Calculated properties

r²SCAN predicts that CoSnGe in #4 has a theoretical density of 6.66 g cm⁻³, an energy relative to the most stable decomposition products of 90 meV/atom, a cohesive energy (E_coh) of 3.94 eV atom⁻¹ and a Fermi-level density of states of 0.14 per eV per atom.

HSE06 gives PbAt2 in #186 a calculated E_g of 2.10 eV.

PBEsol predicts that SrMgAgAl2 in #44 has an average volume per atom of 22.8 Å3/atom.

r²SCAN predicts that an interstitial H atom next to a Si-site vacancy in quartz (SiO2) in #154 (remark: v_Si–H_i(-3) may not be converged) has a (2−/3−) thermodynamic transition level above the valence band edge of 3.69 eV.

r²SCAN predicts that Gd4IrCd in F-43m has a net spin magnetic moment including spin–orbit interaction of 3.70 μB per formula unit.

r²SCAN gives the (1 1 0) facet of ZnAl2O4 spinel in #227 (outermost layer a half-occupied layer of Al, subsurface O, from the bulk band edges) a VBM depth below vacuum of 6.62 eV.

r²SCAN+rVV10 predicts that AuAlSe2 in #84 (temperature: 600 K) has an intragrain lattice thermal conductivity along a for a grain size of 100 nm of 0.61 W m-1 K-1, a phonon thermal conductivity in the b direction inside one 100 nm grain of 0.61 W m-1 K-1 and a lattice thermal conductivity along the c axis within a single 100 nm grain of 1.7 W m-1 K-1.

HSE06 predicts that the (101) surface of SrNi4Ga2 in I4/mcm (13.1 Å film) (remark: doubtful: it includes the strain energy of another functional's geometry) has a surface formation energy of 1.21 J m-2.